Calculated properties

SrThV2O8 [I-4m2]; HSE06; total spin moment: 0.00 μB/formula unit
LuAsO$_{3}$ [P2$_{1}$/m, No. 11]; HSE06; total spin moment: 0.00 μB/formula unit
ZnCoSi$_{2}$O$_{6}$ [C2/c, No. 15]; r2SCAN+U; total spin moment: 0.00 μB/formula unit
Mg$_{5}$SeS$_{4}$ [R$\bar{3}$m, No. 166]; HSE06; total spin moment: 0.00 μB/formula unit
Hg$_{4}$SiS$_{6}$ [Cc, No. 9]; r2SCANh; total spin moment: 0.00 μB/formula unit
CaGe$_{2}$O$_{5}$ [Cmce, No. 64]; r2SCAN+rVV10; total spin moment: 0.00 μB/formula unit
Al$_{3}$MoO$_{6}$ [R3, No. 146]; r2SCAN+U; total spin moment: 0.00 μB/formula unit
La2NiIn8 [P4/mmm]; PBE; total spin moment: 0.00 μB/formula unit
AgSbS$_{2}$ [R3, No. 146]; r2SCAN+rVV10; total spin moment: 0.00 μB/formula unit
MnSe$_{2}$O$_{5}$ [C2/c, No. 15]; LDA (remark: other calculations of this phase find no net moment); total spin moment: 5.00 μB/formula unit
CsHf$_{10}$CoZn$_{3}$Bi$_{4}$ [P4mm, No. 99]; r2SCAN; total spin moment: 0.00 μB/formula unit
SmMgPd [P$\bar{6}$2m, No. 189]; r2SCAN (remark: 4f moments left out); total spin moment: 0.00 μB/formula unit
TlGdS2 [P63/mmc]; r2SCAN+rVV10; total spin moment: 0.00 μB/formula unit
Cs$_{2}$Mn$_{2}$Ge$_{2}$O$_{7}$ [P$\bar{3}$1m, No. 162]; PBE+U; total spin moment: 0.00 μB/formula unit
SrYCuFeO$_{5}$ [P4/nmm, No. 129]; r2SCAN+U; total spin moment: 0.00 μB/formula unit
Ac$_{2}$SeS$_{2}$ [Pnma, No. 62]; r2SCAN+D4; total spin moment: 0.00 μB/formula unit